crystal & symmetry & case & theory & result & observed \\
\hline
HfVGe & P4/nmm & - & PBEsol+DMFT & electronic heat capacity coefficient γ 3.252 mJ/(mol K²) & - \\
PdPt10In6 & C2/m & - & r2SCAN meta-GGA & energy above hull 53 meV/atom; cohesive energy 4.92 eV/atom; states at Fermi level 0.31 per eV per atom; unenhanced Sommerfeld coefficient 12.6 mJ/(mol K²); density 15.47 g/cm³; formation energy with spin-orbit coupling -0.451 eV/atom & - \\
Ag5GaAl & Cmcm & - & r2SCAN meta-GGA & energy above hull 57 meV/atom; cohesive energy 2.96 eV/atom; states at Fermi level 0.24 per eV per atom; unenhanced Sommerfeld coefficient 3.92 mJ/(mol K²); density 8.71 g/cm³ & - \\
CV2 & P-3m1 & uniaxial [0001] strain of +2% & PBEsol+DMFT & electronic heat capacity coefficient γ 2.952 mJ/(mol K²) & unstrained VC0.5 (alloy, orthorhombic, Pbcn): Sommerfeld coefficient 2.27 mJ/(mol K²) \\
Hf3Cu5 & P4/mmm & - & r2SCAN meta-GGA & energy above hull 60 meV/atom; cohesive energy 4.95 eV/atom; states at Fermi level 0.37 per eV per atom; unenhanced Sommerfeld coefficient 7.04 mJ/(mol K²); density 11.57 g/cm³; formation energy with spin-orbit coupling -0.128 eV/atom & - \\
Mg2FeIr5B2 & P4/mbm & - & r2SCAN meta-GGA & energy above hull 0.0 meV/atom; cohesive energy 6.10 eV/atom; states at Fermi level 0.27 per eV per atom; unenhanced Sommerfeld coefficient 6.5 mJ/(mol K²); density 14.07 g/cm³; formation energy with spin-orbit coupling -0.475 eV/atom & - \\
Fe3Co2Ni3 & Immm & - & r2SCAN meta-GGA & energy above hull 116 meV/atom; cohesive energy 4.73 eV/atom; states at Fermi level 0.61 per eV per atom; unenhanced Sommerfeld coefficient 11.60 mJ/(mol K²); density 8.65 g/cm³ & - \\
Pu3PO3 & R-3 & - & r2SCAN meta-GGA & energy above hull 69 meV/atom; cohesive energy 5.90 eV/atom; states at Fermi level 0.56 per eV per atom; unenhanced Sommerfeld coefficient 9.31 mJ/(mol K²); density 10.08 g/cm³; formation energy with spin-orbit coupling -2.791 eV/atom & - \\